Computed values

| crystal | symmetry | system | method | result |
|---|---|---|---|---|
| Pb$_{5}$ZrTi$_{4}$O$_{15}$ | Cmm2, orthorhombic | (010) face, top layer a half-occupied layer of O, then PbTiO, 2 O, PbTiO, 2 O and PbZrO | r²SCAN | outward displacement of the outermost O atoms relative to the slab centre -0.20 angstrom |
| Ca3Si2As4 | P21/c | (10-1) surface, ending in Si over SiAs | r²SCAN | outward displacement of the outermost Si atoms relative to the slab centre -0.92 angstrom |
| wurtz-kesterite Ag$_{2}$FeSiS$_{4}$ | - | (010) face, top layer S, then AgFeS | r²SCAN | outward displacement of the outermost S atoms relative to the slab centre 0.18 angstrom |
| spinel CoCr$_{2}$O$_{4}$ | Fd-3m, cubic | (110) face, top layer a half-occupied layer of O, then a half-occupied layer of Cr, a half-occupied layer of O and CoCrO$_{2}$ | r2SCAN+U | outward displacement of the outermost O atoms relative to the slab centre -0.05 angstrom |